{"formula": "fcc silver(111)/monoclinic bismuth dioxide (100) interface", "xc": "r2SCAN+rVV10", "shortest distance across [Å]": 2.31, "interface dipole [eV]": 0.552}
{"formula": "Fm-3m PtIn2(111) on F-43m ZnS(111)A, fit 3", "xc": "r2SCAN+rVV10", "shortest distance across [Å]": 2.73, "interface dipole [eV]": -0.227}
{"formula": "tetragonal MnGa(001)/tetragonal bismuth oxyfluoride (001) interface, coincidence cell 2", "xc": "r2SCAN+rVV10", "shortest distance across [Å]": 2.05}
{"formula": "hexagonal manganese antimonide (10-11)/hexagonal magnesium telluride (10-10) interface", "xc": "r2SCAN+rVV10", "shortest distance across [Å]": 2.64, "interface dipole [eV]": -1.06}
{"formula": "cubic boron phosphide (100)/h-YInO3(10-10) interface", "xc": "r2SCAN+rVV10", "shortest distance across [Å]": 1.36, "interface dipole [eV]": 1.97}
{"formula": "Immm V3B4(112) on R-3m Cs2O(0001)", "xc": "r2SCAN+rVV10", "shortest distance across [Å]": 3.52, "interface dipole [eV]": 3.21}
{"formula": "hexagonal ZrNi3(0001)/fluorite thorium dioxide (111) interface", "xc": "r2SCAN+rVV10", "shortest distance across [Å]": 2.00, "interface dipole [eV]": 1.60}
{"formula": "CsCl-type TmTl(100)/tetragonal Ba4As2O(001) interface", "xc": "r2SCAN+rVV10", "shortest distance across [Å]": 2.85, "interface dipole [eV]": 1.69}